Calculated properties

LiMgPd [Pbam] | r²SCAN | unit cell volume (Z = 4) 190.4 Å³
Nb₂W₂C₃ [R3m] | r2SCAN+rVV10+SOC | conventional cell volume (hexagonal axes, 21 atoms) 246.2 Å³ | volume per atom 11.72 Å³
ordered Ge₀.₃₇₅Si₀.₆₂₅ [Amm2] | LAK | volume of the unit cell 346.8 Å³ | number of atoms in the cell 16
Sc2PdCu [P4/mmm] | HSE06 | unit cell volume (Z = 1) 70.70 Å³
PbZrO3 [P4mm] | PBE | unit-cell volume (Z = 1) 74.37 Å³
RbCdIrI₂Br₂Cl₂ [P1] | HSE06 | volume of the unit cell (9 atoms) 320.1 Å³ | volume per atom 35.57 Å³
TlSe-type InTe | PET-OMat-S (machine-learned potential) | cell volume V 540.5 Å³ | number of formula units Z 8
Cr₂Mn₄Zn₃C₃ [C2/c] | r²SCAN | cell volume (48 atoms) 547.2 Å³